Simulation summary

r2SCAN gives Nb₃Rh₄Pd (Pmma) an interband ε2 (3 eV) of 25 and an interband ε2 (5 eV) of 11.
r2SCAN gives Dy5Tl3 (I4/mcm) an interband ε2 (0.5 eV) of 58, an interband ε2 (0.75 eV) of 42, an interband ε2 (1 eV) of 38, an interband ε2 (1.25 eV) of 32, an interband ε2 (1.5 eV) of 22 and an interband ε2 (2 eV) of 11.
r2SCAN gives YbNi2B2C (I4/mmm) an interband ε2 (3 eV) of 12 and an interband ε2 (5 eV) of 4.9.
r2SCAN gives YbHg (Pm3̄m) an interband ε2 (3 eV) of 8.5 and an interband ε2 (5 eV) of 4.0.
r2SCAN gives HfCoBC (P4/nmm) an interband ε2 (0.5 eV) of 30, an interband ε2 (0.75 eV) of 31, an interband ε2 (1 eV) of 31, an interband ε2 (1.25 eV) of 33, an interband ε2 (1.5 eV) of 30 and an interband ε2 (2 eV) of 21.
r2SCAN gives HoAu₄ (I4/m) an interband ε2 (3 eV) of 10 and an interband ε2 (5 eV) of 7.8.
r2SCAN gives SrMg₄Ag (Pmma) an interband ε2 (3 eV) of 4.5 and an interband ε2 (5 eV) of 1.7.
r²SCAN+rVV10 gives Sr2RhIrGe2 (Ibam) an interband ε2 (0.5 eV) of 14, an interband ε2 (0.75 eV) of 19, an interband ε2 (1 eV) of 21, an interband ε2 (1.25 eV) of 13, an interband ε2 (1.5 eV) of 12 and an interband ε2 (2 eV) of 15.
r2SCAN predicts that Ti₃MoPt (Cmcm) has an interband ε2 (0.5 eV) of 53, an interband ε2 (0.75 eV) of 57, an interband ε2 (1 eV) of 47, an interband ε2 (1.25 eV) of 43, an interband ε2 (1.5 eV) of 44 and an interband ε2 (2 eV) of 37.
r2SCAN predicts that Ca₂Au₄Zn₃ (Cmce) has an interband ε2 (3 eV) of 5.4 and an interband ε2 (5 eV) of 4.7.
r2SCAN gives HfMnNi₆ (P4/mmm) an interband ε2 (0.5 eV) of 34, an interband ε2 (0.75 eV) of 33, an interband ε2 (1 eV) of 45, an interband ε2 (1.25 eV) of 39, an interband ε2 (1.5 eV) of 32 and an interband ε2 (2 eV) of 32.
r2SCAN predicts that Pt5GaSn (P4/mmm) has an interband ε2 (3 eV) of 15 and an interband ε2 (5 eV) of 6.8.
r2SCAN gives Y₂MgIr₄Ge₃ (P4̄m2) an interband ε2 (0.5 eV) of 52, an interband ε2 (0.75 eV) of 35, an interband ε2 (1 eV) of 27, an interband ε2 (1.25 eV) of 20, an interband ε2 (1.5 eV) of 13 and an interband ε2 (2 eV) of 17.
r2SCAN gives Rh₂GaAl (P4/mmm) an interband ε2 (0.5 eV) of 11, an interband ε2 (0.75 eV) of 19, an interband ε2 (1 eV) of 20, an interband ε2 (1.25 eV) of 18, an interband ε2 (1.5 eV) of 15 and an interband ε2 (2 eV) of 14.
r2SCAN gives SrY₂Ga₆ (P6/mmm) an interband ε2 (3 eV) of 12 and an interband ε2 (5 eV) of 8.2.
r2SCAN predicts that Mn₂Co₂NiRhGa₂ (P4̄m2) has an interband ε2 (0.5 eV) of 41, an interband ε2 (0.75 eV) of 24, an interband ε2 (1 eV) of 19, an interband ε2 (1.25 eV) of 16, an interband ε2 (1.5 eV) of 15 and an interband ε2 (2 eV) of 23.
r2SCAN predicts that AgAu6Al (P4/mmm) has an interband ε2 (0.5 eV) of 78, an interband ε2 (0.75 eV) of 29, an interband ε2 (1 eV) of 14, an interband ε2 (1.25 eV) of 7.8, an interband ε2 (1.5 eV) of 4.9 and an interband ε2 (2 eV) of 6.4.
r²SCAN+rVV10 predicts that Y₆RuTe₂ (P6̄2m) has an interband ε2 (0.5 eV) of 74, an interband ε2 (0.75 eV) of 46, an interband ε2 (1 eV) of 31, an interband ε2 (1.25 eV) of 23, an interband ε2 (1.5 eV) of 19 and an interband ε2 (2 eV) of 13.
r2SCAN predicts that Hf₂TiNi₄Ge₄ (Immm) has an interband ε2 (3 eV) of 13 and an interband ε2 (5 eV) of 11.
r2SCAN predicts that YbGa₂Al₂ (I4/mmm) has an interband ε2 (0.5 eV) of 79, an interband ε2 (0.75 eV) of 60, an interband ε2 (1 eV) of 35, an interband ε2 (1.25 eV) of 20, an interband ε2 (1.5 eV) of 18 and an interband ε2 (2 eV) of 24.
r2SCAN gives Sr₂NiPt (Amm2) an interband ε2 (0.5 eV) of 34, an interband ε2 (0.75 eV) of 22, an interband ε2 (1 eV) of 18, an interband ε2 (1.25 eV) of 17, an interband ε2 (1.5 eV) of 14 and an interband ε2 (2 eV) of 12.
r2SCAN predicts that Ag₅ZnSb (P4/mmm) has an interband ε2 (0.5 eV) of 81, an interband ε2 (0.75 eV) of 48, an interband ε2 (1 eV) of 37, an interband ε2 (1.25 eV) of 28, an interband ε2 (1.5 eV) of 17 and an interband ε2 (2 eV) of 8.6.
r2SCAN predicts that SrIr₂Sb₂ (C2/m) has an interband ε2 (0.5 eV) of 22, an interband ε2 (0.75 eV) of 19, an interband ε2 (1 eV) of 16, an interband ε2 (1.25 eV) of 13, an interband ε2 (1.5 eV) of 12 and an interband ε2 (2 eV) of 16.
r2SCAN gives LiSrPdP₂ (I4̄m2) an interband ε2 (3 eV) of 6.6 and an interband ε2 (5 eV) of 7.0.
r2SCAN gives Ta₂Nb₁₀RhAu₃ (Pmmm) an interband ε2 (0.5 eV) of 130, an interband ε2 (0.75 eV) of 88, an interband ε2 (1 eV) of 63, an interband ε2 (1.25 eV) of 50, an interband ε2 (1.5 eV) of 42 and an interband ε2 (2 eV) of 32.
r2SCAN gives LaNi₃AuGa (P2/m) an interband ε2 (0.5 eV) of 84, an interband ε2 (0.75 eV) of 52, an interband ε2 (1 eV) of 41, an interband ε2 (1.25 eV) of 31, an interband ε2 (1.5 eV) of 25 and an interband ε2 (2 eV) of 19.
r2SCAN gives LaRuAl₁₁ (C2/m) an interband ε2 (0.5 eV) of 122, an interband ε2 (0.75 eV) of 86, an interband ε2 (1 eV) of 65, an interband ε2 (1.25 eV) of 54, an interband ε2 (1.5 eV) of 44 and an interband ε2 (2 eV) of 30.
r2SCAN gives PtAu2Sn2Bi2 (C2/m) an interband ε2 (3 eV) of 9.9 and an interband ε2 (5 eV) of 4.4.
r2SCAN predicts that Ca2Au3Sn2 (R-3m) has an interband ε2 (3 eV) of 8.3 and an interband ε2 (5 eV) of 6.6.
r²SCAN+U gives Ba₃ZnFe₂O₉ (P3̄m1) an interband ε2 (3 eV) of 9.3 and an interband ε2 (5 eV) of 2.0.
r2SCAN predicts that Co3Zn5 (Cmmm) has an interband ε2 (0.5 eV) of 48, an interband ε2 (0.75 eV) of 28, an interband ε2 (1 eV) of 17, an interband ε2 (1.25 eV) of 11, an interband ε2 (1.5 eV) of 9.8 and an interband ε2 (2 eV) of 13.
r2SCAN predicts that Y2VNi9 (P4/mmm) has an interband ε2 (3 eV) of 21 and an interband ε2 (5 eV) of 6.7.